Computed values

LaAgOSe (space group P4/nmm, #129) | r²SCAN | rigidity modulus 36 GPa | Young's modulus 93 GPa
KCdAs (space group P4/nmm) | r2SCAN+rVV10 | rigidity modulus 18.2 GPa | Young's modulus 46.0 GPa | Poisson coefficient 0.26 | calculated density 4.65 g/cm³ | hydrostatic bulk modulus 32.3 GPa | universal anisotropy factor AU 0.52
La3Ni2Si2N3 (space group I4/mmm, #139) | r²SCAN | rigidity modulus 72.3 GPa | Young's modulus 186 GPa | Poisson coefficient 0.29 | calculated density 6.59 g/cm³ | hydrostatic bulk modulus 143 GPa | universal anisotropy factor AU 0.10
L12 Pt3In (space group Pm-3m, #221) | r²SCAN | rigidity modulus 68 GPa | Young's modulus 185 GPa
SrMgSi2 (space group Pnma, #62) | r²SCAN | rigidity modulus 45.1 GPa | Young's modulus 107 GPa | Poisson coefficient 0.19 | calculated density 3.07 g/cm³ | hydrostatic bulk modulus 56.7 GPa | universal anisotropy factor AU 0.04
Ni3CdGaGe (space group P-6m2) | r²SCAN | rigidity modulus 63 GPa | Young's modulus 165 GPa
VPdAu (space group I4mm, #107) | r²SCAN | rigidity modulus 58.0 GPa | Young's modulus 155 GPa | Poisson coefficient 0.33 | calculated density 12.6 g/cm³ | hydrostatic bulk modulus 154 GPa | universal anisotropy factor AU 0.59
α-lithium boronitride | r²SCAN | rigidity modulus 51.7 GPa | Young's modulus 126 GPa | Poisson coefficient 0.22 | calculated density 1.78 g/cm³ | hydrostatic bulk modulus 69.9 GPa | universal anisotropy factor AU 0.72; vs measured: Li3BN2 (α, tetragonal, P42212): density = 1.75 g/cm³ (experimental density)
Sr4Mg3Rh2 (space group C2/m) | r²SCAN | rigidity modulus 13.9 GPa | Young's modulus 35.5 GPa | Poisson coefficient 0.28 | calculated density 3.80 g/cm³ | hydrostatic bulk modulus 26.2 GPa | universal anisotropy factor AU 0.88
ordered Y3AsTe1.5Se0.5 (space group C2/m, #12) | r2SCAN+rVV10 | rigidity modulus 45.5 GPa | Young's modulus 113 GPa | Poisson coefficient 0.25 | calculated density 5.97 g/cm³ | hydrostatic bulk modulus 74.5 GPa | universal anisotropy factor AU 1.2
NdCo12B6 (space group R-3m, #166) | r²SCAN | rigidity modulus 122 GPa | Young's modulus 307 GPa | Poisson coefficient 0.26 | calculated density 8.10 g/cm³ | hydrostatic bulk modulus 214 GPa | universal anisotropy factor AU 0.15
ZnIn3AsS4 (space group P1, #1) | r2SCAN+rVV10 | rigidity modulus 20 GPa | Young's modulus 51 GPa